Task: estimate the DFT-HSE06 result for InZnMo4C2 in No. 187.
Answer: volume 13.7 Å³ per atom

Q: What does DFT-r2SCAN give for a (11-20)-oriented film of Ni7Co2 (~8 Å thick ({211} of the parent cubic lattice), outermost Ni replaced by Fe)?
A: The work function is 4.22 eV.

Task: estimate the DFT-r2SCAN result for RhCo4 in No. 87.
Answer: volume 11.7 Å³ per atom

Task: estimate the DFT-r2SCAN result for BaSr3Ag2 in C2/m.
Answer: elastic constant (C44) 11.4 GPa, elastic constant (C55) 8.5 GPa, elastic constant (C66) 9.9 GPa, elastic constant (C15) 1.8 GPa, elastic constant (C25) -0.1 GPa and elastic constant (C35) 0.0 GPa

Task: estimate the DFT-r2SCAN result for double perovskite RuHoBa2O6.
Answer: net moment without 4f moments 0.00 μB per formula unit

Q: What does r²SCAN+U give for Cu3Na3O4 in No. 2?
A: The density is 4.39 g/cm³ and the energy above competing phases is 27 meV/atom.

Q: What does r²SCAN+SOC give for Li3Cl2At in Imm2?
A: The volume is 25.0 Å³ per atom.

Q: What does DFT-HSE06 give for InAgCs2Cl6 double perovskite?
A: The calculated smallest direct gap is 2.424 eV.

Q: What does MACE-MPA-0 (machine-learned potential) give for Zn2PtCa in No. 123?
A: The shear modulus (Hill average) is 24.14 GPa, the Young's modulus (Hill average) is 65.04 GPa, the elastic constant C11 is 101.6 GPa, the elastic constant C12 is 73.48 GPa, the elastic constant C13 is 49.00 GPa and the elastic constant C33 is 97.35 GPa.

Task: estimate the r²SCAN+U result for NiSiB2O6 in No. 148.
Answer: effective density of valence states at 300 K 4.4e+20 per cm³, distance to the next valence band of its spin 0.00 eV and distance to the valence top of the other spin 0.02 eV

Q: What does r²SCAN+rVV10 give for MgSrRaP2 in No. 36?
A: The distance to the next valence band is 0.03 eV.

Q: What does DFT-HSE06 give for Nb2PtSe6 in C2/m?
A: The sizes of the largest moments within atomic spheres (Nb) is 0.56 μB.